YCrF6 (No. 12); r2SCAN+U+rVV10; average chromium spin moment with its induced spin polarisation included: 3 μ_B
HfMn4Al (No. 216); DFT (r2SCAN); average manganese spin moment with its induced spin polarisation included: 2.45 μ_B
CsGdZnTe3 (No. 63); r2SCAN+rVV10; average gadolinium spin moment with its induced spin polarisation included: 7 μ_B
VS3 (P21/m); DFT (r2SCAN); average vanadium spin moment with its induced spin polarisation included: 0.87 μ_B